Simulation summary

compound	symmetry	case	functional	result
In7Ga2Sn2	No. 12	-	DFT (r2SCAN)	field gradient Vzz (Ga) 1.32 ×10²¹ V/m²; field gradient's asymmetry (Ga) 0.18; quadrupole coupling size (Ga) 5.46 MHz; highest NQR line (Ga) 2.74 MHz; field gradient Vzz (Sn) 5.50 ×10²¹ V/m²; field gradient's asymmetry (Sn) 0.04
YZr2NiCu2Al3	Amm2	-	DFT (r2SCAN)	unscreened plasma energy of free electrons 2.91 eV; least unscreened plasma energy over polarisations 2.59 eV; lowest plasmon 15.16 eV; sunlight absorbed by an opaque piece 44 %; daylight through a 10 nm film 24 %; width of hyperbolic range 0.00 eV
La2Cu(SeO3)4	No. 14	-	DFT (r2SCAN)	magnetic moment 0.00 μB/atom
C28H16Cd2N4O8	No. 2	-	r2SCAN+rVV10	mean Bader basin volume (N) 13.3 Å³; mean Bader basin volume (H) 6.1 Å³; mean Bader basin volume (Cd) 16.1 Å³; mean Bader basin volume (C) 9.7 Å³; mean Bader basin volume (O) 16.5 Å³
Cs3AtO4	No. 44	-	r2SCAN+rVV10	electron effective mass 1.30 m_e
D022 NbPd3	-	W incorporated on the Nb sublattice (W_Nb), 1 in 9	DFT (r2SCAN)	density of states within about 0.4 eV of the Fermi level 0.493 states/eV per atom
Ag2CoSn	No. 194	-	DFT (PBEsol)	elastic Debye temperature 259.8 K
Y(0001) on BaF2(110) (fluorite structure)	-	-	r2SCAN+rVV10	spacing 2.33 Å
orthorhombic ZnGeN2	Pna21	at 600 K	DFT (r2SCAN)	median free path (heat carriers) 190 nm; median speed (heat carriers) 3.8 km/s; median lifetime (heat carriers) 43 ps
CsCuGaF6	Imma	-	DFT (r2SCAN)	nearest neighbours (Ga–F) 1.87 Å; nearest neighbours (Cu–F) 1.89 Å; nearest neighbours (Cs–F) 3.08 Å
Rb2SrPbCl6	No. 14	-	r2SCAN+rVV10	hole mass (at 11° from a) 2.3 m_e; hole mass (at 11° from the normal to the ab plane) 2.3 m_e; hole mass (along b) 2.5 m_e
CaAu5	No. 216	-	DFT (r2SCAN)	superconducting gap 0.069 meV; London penetration depth 54 nm; coherence length 1600 nm; Sommerfeld coefficient with phonon enhancement 5.3 mJ/(K² mol of formula units); states of both spins at Fermi level 0.25 per eV per atom; plasma energy 4.5 eV
Rb3Ni2PaO6	C2/m	-	r2SCAN+U	gap slope with pressure -0.7 meV/GPa; computed gap slope with log volume 0.07 eV; computed least direct gap slope with log volume 0.28 eV; log moment slope with log volume -0.01; hydrostatic bulk modulus 94.6 GPa
Ta6MoPd	No. 139	-	DFT (r2SCAN)	plasma frequency 4.60 eV; rms Fermi velocity 5.42 ×10⁵ m/s; resistivity times mean free path 13.9 ×10⁻¹⁶ Ω m²; lowest plasma frequency 3.91 eV; highest plasma frequency 4.91 eV; resistivity times mean free path along best axis 12.2 ×10⁻¹⁶ Ω m²
Rb2Pb(CO3)2	No. 166	-	DFT (r2SCAN)	field gradient Vzz (Rb) 4.99 ×10²¹ V/m²; field gradient's asymmetry (Rb) 0.00; quadrupole coupling size (Rb) 16.1 MHz; highest NQR line (Rb) 8.06 MHz; field gradient Vzz (Pb) 5.54 ×10²¹ V/m²; field gradient's asymmetry (Pb) 0.00
Rh3CuGa4	I4/mmm	-	DFT (r2SCAN)	formation energy -0.53 eV/atom